First-principles data

## 1T-ZrS$_{2}$
r²SCAN+rVV10 results
average QTAIM atomic volume of Zr: 12.3 Å³
average QTAIM atomic volume of S: 28.1 Å³

## Al$_{2}$SSe$_{2}$ (Imm2, No. 44)
GGA-PBEsol results
direction-averaged n(0): 2.408

## C$_{3}$H$_{8}$N$_{2}$O (P2$_{1}$/c, No. 14)
r²SCAN+rVV10 results
E above hull: 60 meV/atom
cohesive energy (E$_{coh}$): 4.26 eV atom⁻¹
theoretical density: 1.28 g/cm³

## CeMn2I8 (C2/m)
r²SCAN+U+rVV10 shifted to the HSE06 gap results
calculated offset of the absorption onset above the band gap: 0.21 eV
direct absorption edge (α = 10 μm⁻¹): 2.04 eV
direct absorption coefficient at 589 nm: 12 per μm
ideal solar cell efficiency for a 0.5 μm thick absorber with direct absorption only: 24.2 %